Mo3VS2Se6 in P3m1
functional: PBEsol+DMFT
electronic heat capacity coefficient γ: 17.75 mJ/(mol K²)

ZrNbFe in P4/mmm, m/n superlattice, m = 1, n = 1
functional: PBEsol+DMFT
electronic heat capacity coefficient γ: 10.599 mJ/(mol K²)

Mo3IrPt2 in P2/m, (001) surface, 13.3 Å film
functional: PBEsol+DMFT
electronic heat capacity coefficient γ: 11.286 mJ/(mol K²)

Ti2Mo in I4/mmm, (001) surface, 4.7 Å thick
functional: PBEsol+DMFT
electronic heat capacity coefficient γ: 12.756 mJ/(mol K²)

Sc2RuAl in Fm-3m
functional: PBEsol+DMFT
electronic heat capacity coefficient γ: 5.596 mJ/(mol K²)

V2CuAl in I4/mmm
functional: PBEsol+DMFT
electronic heat capacity coefficient γ: 8.808 mJ/(mol K²)

BaCoIrCu in Cm
functional: PBEsol+DMFT
electronic heat capacity coefficient γ: 35.360 mJ/(mol K²)

Ti4GePN2 in P-6m2
functional: PBEsol+DMFT
electronic heat capacity coefficient γ: 8.056 mJ/(mol K²)

RuCo2PtSi2 in P4mm
functional: PBEsol+DMFT
electronic heat capacity coefficient γ: 21.288 mJ/(mol K²)

TaFeSi in Pnma
functional: PBEsol+DMFT
electronic heat capacity coefficient γ: 7.038 mJ/(mol K²)

WRh2Cu, (100) film, about 8 Å thick ({110} on the underlying tetragonal axes), with Ag for the outermost Cu
functional: PBEsol+DMFT
electronic heat capacity coefficient γ: 12.268 mJ/(mol K²)

Hf2Ti2BiSb in I4mm
functional: PBEsol+DMFT
electronic heat capacity coefficient γ: 10.758 mJ/(mol K²)